Computed values

[r2SCAN] LuRuO4 in P21/c, 99Ru Mössbauer spectrum: ruthenium isomer shift referenced to metallic ruthenium = 0.05 mm/s, signed quadrupole coupling constant (QCC) of Ru = 0.21 mm/s, main component V_zz of the EFG tensor at Ru = 2.68 ×10²¹ V/m², asymmetry parameter η of the Ru EFG tensor = 0.53
[r2SCAN] HgMg2O3 in C2/m: atomic volume = 11.3 Å³ per atom
[r2SCAN] V6Mn5Ge in Immm: on-site magnetic moment m_Ge = -0.07 Bohr magnetons
[HSE06] IrMnO6Pt in P-31c: calculated energy band gap = 0.00 eV